{"formula": "Pt (platinum)", "sg": "R-3m, No. 166", "xc": "EAM (force field)", "cell volume (hexagonal axes) [Å³]": 136.6, "number of atoms in the cell": 9}
{"formula": "Ga2AlP3", "sg": "Cmc21, No. 36", "xc": "GGA-PBEsol", "cell volume [Å³]": 485.6, "number of formula units Z": 4, "volume per atom [Å³]": 20.23}
{"formula": "La2CeNiPt2Sn3", "sg": "Amm2, No. 38", "xc": "r²SCAN", "cell volume [Å³]": 416.5, "number of formula units Z": 2, "volume per atom [Å³]": 23.14}
{"formula": "Al2NAs", "sg": "Pm, No. 6", "xc": "GGA-PBEsol", "cell volume [Å³]": 252.9, "number of atoms in the cell": 16}
{"formula": "Na3Be2(N3)N2", "sg": "Aea2, No. 41", "xc": "r²SCAN", "cell volume [Å³]": 469.2, "number of atoms in the cell": 40}
{"formula": "Sc3Ni2Al3Ge", "sg": "P-6", "xc": "r²SCAN", "cell volume [Å³]": 146.9, "number of atoms in the cell": 9}
{"formula": "TiV2CN2", "sg": "P-3m1, No. 164", "xc": "PET-OMAD-S (machine-learned potential)", "cell volume [Å³]": 53.09, "number of formula units Z": 1}
{"formula": "Hf3Ir2Pt13Sn2", "sg": "P2/m", "xc": "GGA-PBE", "cell volume (20 atoms) [Å³]": 328.8}
{"formula": "epsilon-indium(II) selenide", "xc": "PBE+D3(BJ)", "cell volume (Z = 4) [Å³]": 232.2, "volume per atom [Å³]": 29.03}
{"formula": "K2MgNbTe4", "sg": "I-42m, No. 121", "xc": "r²SCAN", "cell volume (16 atoms) [Å³]": 554.2}
{"formula": "PdCd", "sg": "Pnma, No. 62", "xc": "PET-MAD-S 1.6 (machine-learned potential)", "cell volume (Z = 4) [Å³]": 136.1}
{"formula": "Cu4AlGa2BS8", "sg": "C2, No. 5", "xc": "r²SCAN", "cell volume (32 atoms) [Å³]": 555.0}